Ra3P2S8 (#164)
functional: r²SCAN+rVV10
electron band mass: 0.50 m0

VZr2Te4 (#12)
functional: r²SCAN+rVV10
unscreened plasma frequency: 1.95 eV
square root of the mean-square Fermi velocity: 3.33 ×10⁵ m/s
product of resistivity and mean free path: 45.0 ×10⁻¹⁶ Ω m²
plasma frequency along the direction where it is lowest: 1.38 eV
ω_p,max: 2.19 eV
resistivity scaling figure of merit ρλ for the best axis: 35.6 ×10⁻¹⁶ Ω m²

PtIr4 (#87)
functional: r2SCAN
formation energy from the elements: 0.05 eV per atom

VNbF6 (#225)
functional: r2SCAN
remark: not the ground state
largest atomic spin magnetic moment: 2.307 μB

RhFeCa2O6 (#2)
functional: r²SCAN+U
minimum Rh–O interatomic distance: 1.94 Å
minimum Fe–O interatomic distance: 1.97 Å
minimum Ca–O interatomic distance: 2.29 Å

glassy SrTiO3, O_{i} center, mean over sites
functional: r2SCAN
remark: the same calculation in HSE06 failed its lab check; a learned potential made the glass
(+/0) defect level above the top of the valence band: 0.52 eV
acceptor ionization energy (0/-): 1.50 eV
(-/2-) defect level above the top of the valence band: 0.87 eV
(0/2-) defect level above the top of the valence band: 1.19 eV

ScY2Te3 (#71)
functional: r²SCAN+rVV10
reflection dip wavelength λ_dip: 510 nm
reflectivity at the bottom of the spectral dip: 10 %

beta-TaLi3O4, V_{O} center, site 8f at 0.2 0.12 0.37
functional: HSE06
remark: further charges may be stable
(2+/+) defect level above the top of the valence band: 3.92 eV
(2+/+) defect level below the bottom of the conduction band: 2.29 eV
(+/0) defect level above the top of the valence band: 4.64 eV
donor ionization energy (+/0): 1.57 eV
acceptor ionization energy (0/-): 5.35 eV
(0/-) defect level below the bottom of the conduction band: 0.86 eV

CaU2Si2O10(OH)2·5H2O (#4)
functional: HSE06
computed bandgap: 3.97 eV

Ni2B/diamond (110)
functional: r2SCAN
interfacial energy: 4.04 J m⁻²

RhGa3 (Cmcm)
functional: r2SCAN
elastic stiffness constant C44: 36.9 GPa
elastic stiffness constant C55: 81.8 GPa
elastic stiffness constant C66: 57.9 GPa

HgCu (#63), no spin
functional: r2SCAN
V/N: 16.6 Å³/atom